DFT results

Hf2 Ru3 Y1 (space group P4/mmm); r²SCAN; Y 4d partial density of states at the Fermi level per eV per Y atom 0.23; Hf 5d partial density of states at the Fermi level per eV per Hf atom 0.18; Ru 4d partial density of states at the Fermi level per eV per Ru atom 0.22
O6 Rb1 U2 (space group Imma); r2SCAN+U; theoretical bandgap 1.46 eV
Y6Ge2Se3S (space group C2/m); r²SCAN; intraband plasma frequency 3.88 eV; Fermi velocity v_F (rms) 7.09 ×10⁵ m/s; ρ_0λ product 23.8 ×10⁻¹⁶ Ω m²; plasma frequency along the direction where it is lowest 3.63 eV; ħω_p (max) 4.03 eV; resistivity–mean free path product along the best axis 21.9 ×10⁻¹⁶ Ω m²
O6 Si2 Sn1 (space group C2); LDA (remark: doubtful: it includes the strain energy of another functional's geometry); ΔH_mix relative to SiO2 (P3221) and SnO2 (P3221) 11.67 meV per atom
U2Co3Ge (space group P63/mmc); r²SCAN; √⟨u²⟩ per Cartesian component for U at 298 K 0.070 angstrom; √⟨u²⟩ per Cartesian component for Co at 298 K 0.075 angstrom; √⟨u²⟩ per Cartesian component for Ge at 298 K 0.066 angstrom
C9 Co2 Li1 Ti9 (space group P4/mmm); r²SCAN; volume 10.5 Å³ per atom
Mg5 Se4 Te1 (space group Immm); HSE06; theoretical bandgap 1.65 eV
Cs2 O3 Pb1 (space group Cmcm); r²SCAN; ⟨q_Bader⟩(Cs) 0.84 e; ⟨q_Bader⟩(Pb) 1.91 e; ⟨q_Bader⟩(O) -1.20 e
Bi3 Ga4 N1 (space group Pm-3m); BEEF-vdW (remark: without LO-TO splitting); highest-frequency Γ mode without LO–TO splitting 154 cm⁻¹
AsS2 (space group P21), electrons; r2SCAN + SOC; peak τ-scaled power factor σS²/τ at 300 K under the constraint abs(S) ≥ 100 μV K⁻¹ 6.2 ×10¹⁰ W/(m K² s)
C3H2F3N3S (space group P2_1/c); r2SCAN+rVV10; VB1–VB2 splitting 0.00 eV
Co1 O6 Pt1 Sr3 (space group C2/c); r2SCAN+U (remark: has imaginary modes; without LO-TO splitting); highest-frequency Γ mode without LO–TO splitting 636 cm⁻¹
C18H16FNO (space group P2_1); r2SCAN+rVV10; CBM effective mass 3.30 m_e
B1 Hf1 Pt3 (space group Pm-3m); AM05; ΔH_f -0.43 eV/atom
Br5 K1 Sn2 (space group I4/mcm), (102) slab, top layer Sn, then Br; r2SCAN+rVV10; direction-averaged surface stress (tensile positive) 0.1 N/m
amorphous 38.9ZnO·29.2MgO·23.8SnO2·8.1In2O3; r2SCAN+rVV10 (remark: a learned potential made the glass; this method failed its lab check; its conductivities tend to be low); k_AF (T = 100 K) 0.438 W m⁻¹ K⁻¹; k_AF (T = 150 K) 0.592 W m⁻¹ K⁻¹; k_AF (T = 200 K) 0.699 W m⁻¹ K⁻¹; k_AF (T = 250 K) 0.773 W m⁻¹ K⁻¹; k_AF (T = 400 K) 0.885 W m⁻¹ K⁻¹; k_AF (T = 500 K) 0.918 W m⁻¹ K⁻¹